r2SCAN with HSE06 band edges predicts that antisite Zn on the Ba sublattice in rhombohedral Ba3ZnPtO6 (R-3c) (remark: further charges may be stable) has an unpaired electron count at charge +1 of 1 and an unpaired electron count at charge 0 of 0.00.
r2SCAN with HSE06 band edges gives Cr on Zn's site in CdZn3Se4 (P-43m) an unpaired electron count at charge +1 of 3, an unpaired electron count at charge 0 of 4 and an unpaired electron count at charge -1 of 5.
r2SCAN with HSE06 band edges gives interstitial O in perovskite YGaO3 (Pnma) an unpaired electron count at charge +2 of 0.00, an unpaired electron count at charge +1 of 1, an unpaired electron count at charge 0 of 0.00 and an unpaired electron count at charge -2 of 0.00.
r2SCAN+rVV10 with HSE06 band edges gives a vacant Tl site in monoclinic LiTlHPO3 (C2) (remark: further charges may be stable) an unpaired electron count at charge -1 of 0.00 and an unpaired electron count at charge -2 of 1.
r2SCAN+rVV10 with HSE06 band edges gives N on Se's site in MgCd4Se5 (I-4) (site 8g at 0.1 0.8 0.76) an unpaired electron count at charge +2 of 1, an unpaired electron count at charge +1 of 0.00, an unpaired electron count at charge 0 of 1 and an unpaired electron count at charge -1 of 0.00.
r2SCAN+rVV10 with HSE06 band edges predicts that antisite K on the Cu sublattice in orthorhombic KCuS (Pnma) has an unpaired electron count at charge +1 of 1 and an unpaired electron count at charge 0 of 0.00.
r2SCAN with HSE06 band edges predicts that N on In's site in InAl7N8 (Cm) has an unpaired electron count at charge +2 of 0.00, an unpaired electron count at charge +1 of 1, an unpaired electron count at charge 0 of 0.00, an unpaired electron count at charge -1 of 1 and an unpaired electron count at charge -2 of 0.00.
r2SCAN+rVV10 with HSE06 band edges gives interstitial Sb in GaAl4Sb5 (Imm2) an unpaired electron count at charge +1 of 0.00, an unpaired electron count at charge 0 of 1 and an unpaired electron count at charge -1 of 0.00.
r2SCAN with HSE06 band edges predicts that Ge vacancy in Na8GeAs4 (Fd-3m) (remark: further charges may be stable) has an unpaired electron count at charge +2 of 0.00 and an unpaired electron count at charge +1 of 1.
r2SCAN+rVV10 with HSE06 band edges predicts that vanadium replacing Bi in bismuthinite (bismuth trisulfide) (4c lattice site at (0.01, 0.25, 0.17) in reduced coordinates) has an unpaired electron count at charge +2 of 0.00, an unpaired electron count at charge +1 of 1, an unpaired electron count at charge 0 of 2 and an unpaired electron count at charge -1 of 3.
r2SCAN with HSE06 band edges predicts that a vacant S site in monoclinic Cu2GaAlSe2S2 (C2) has an unpaired electron count at charge +2 of 0.00, an unpaired electron count at charge 0 of 0.00, an unpaired electron count at charge -1 of 1 and an unpaired electron count at charge -2 of 0.00.
r2SCAN with HSE06 band edges predicts that a vacant O site in cubic dilithium oxide (Li2O) (Fm-3m) (remark: further charges may be stable) has an unpaired electron count at charge +2 of 0.00, an unpaired electron count at charge +1 of 1 and an unpaired electron count at charge 0 of 0.00.